{"formula": "NaInF4", "sg": "P31", "xc": "r²SCAN", "elastic constant C15 [GPa]": -1.7}
{"formula": "MgNaO₆WY", "sg": "P2₁", "xc": "r²SCAN", "elastic constant C46 [GPa]": -0.1}